Computed values

Q: What does r²SCAN give for SnO(SO4) (C2/c, #15)?
A: The S_vib(50 K) is 10.5 J/(mol K), the S_vib(100 K) is 35.0 J/(mol K), the S_vib(200 K) is 83.3 J/(mol K), the S_vib(298 K) is 123.9 J/(mol K), the S_vib(600 K) is 217.0 J/(mol K) and the S_vib(1000 K) is 298.2 J/(mol K).

Task: estimate the PET-MAD, harmonic, at constant volume, on a structure that the potential relaxed and DFT didn't result for Ca2Pd2O5 (P21/c, #14).
Answer: harmonic vibrational heat capacity at T = 298 K using a machine-learning force field (MLFF) 176.4 J/(mol K)

Task: estimate the r²SCAN result for CaAuSi2 (P21/m, #11).
Answer: energy above hull (E_hull) 62 meV atom⁻¹, crystal binding energy relative to isolated atoms 4.21 eV atom⁻¹, D(E_F) 0.21 per eV per atom, Sommerfeld constant without mass enhancement 2.00 mJ/(mol K²), volumetric mass density 6.22 g/cm^3 and spin-orbit-corrected formation energy per atom -0.512 eV atom⁻¹

Task: estimate the PBEsol+DMFT result for Ru5Cu2Ni (R-3m).
Answer: γ 41.920 mJ/(mol K²)